Simulation summary

With r2SCAN+SOC, we obtain for holes in Sr2CaPN (space group P4/mmm) (remark: The undoped crystal's own electrons and holes change the coefficient by 10 μV/K or more up to 10¹⁹ per cm³ at 900 K, and the second set's often at heavier doping and lower temperature too. Those values hang on the gap, and on giving electrons and holes the same relaxation time. r2SCAN usually makes a gap too narrow. HSE06 gives these bands a gap of 1.06 eV) a max. power factor/τ (T = 300 K) of 5.3 ×10¹⁰ W/(m K² s), a max. power factor/τ (T = 600 K) of 19 ×10¹⁰ W/(m K² s) and a max. power factor/τ (T = 900 K) of 41 ×10¹⁰ W/(m K² s).
Calculations on ordered W0.5Mo0.5Se2 (space group Cmm2, orthorhombic) with r2SCAN and r2SCAN+rVV10 yield an ω_LO,max of 343 1/cm.
With r2SCAN+rVV10, we obtain for Pu2Na3SbSe6 (space group C2/m, monoclinic) a magnetization of 0.37 T.
Calculations on α-quartz GeO2 (space group P3121, trigonal) with BEEF-vdW yield a cell parameter a of 5.098 Å and a unit cell dimension c of 5.789 Å. Measurements on it find a = 4.97, c = 5.65 Å (low-quartz structure, hexagonal).
Calculations on TlAuCl2 (space group R-3m) with r2SCAN+rVV10 yield a m* of holes parallel to the (001) plane of 4.6 m0 and an effective mass of holes in the c direction of 0.60 m0.
Calculations on the (10-10) surface of SrCaIn4Sb2As2 (space group P-3m1) with r2SCAN+rVV10 yield a surface energy per unit area of 0.69 J/m2.
Calculations on Be2GeSiN4 (space group I-4) (at 300 K) with r2SCAN meta-GGA yield a lattice thermal conductivity along the a axis of 87 W/(m K), a lattice thermal conductivity κ_l in the b direction of 87 W/(m K) and a lattice thermal conductivity along the c axis of 110 W/(m K).
With r2SCAN+rVV10, we obtain for K3YI6 (space group R-3) a K 3p orbital occupancy per atom of 6.0, an occupied K 3p band centre relative to the VBM of -12.61 eV, an Y 4d orbital occupancy per atom of 1.8, an I 5p orbital occupancy per atom of 5.5 and an occupied I 5p band centre relative to the VBM of -0.95 eV.